DFT results

| Crystal | Space group | Functional | Unit cell volume [Å³] | Number of atoms in the cell |
|---|---|---|---|---|
| Ga₃Ti₄ | P6/mmm | DFT-r2SCAN | 108.9 | 7 |
| AgCuSe₄Tl₂ | I4̄2m | DFT-r2SCAN | 438.6 | 16 |